DFT results

hexagonal BaAgAu in P-6m2, No. 187 was studied in r²SCAN, where its average volume of barium atoms by Bader partitioning equals 27.6 Å^3, its average volume of silver atoms by Bader partitioning equals 27.2 Å^3 and its average volume of gold atoms by Bader partitioning equals 32.0 Å^3. Within r²SCAN, HfNi2Cu in I4/mmm is found to have a calculated energy gap of 0.00 eV.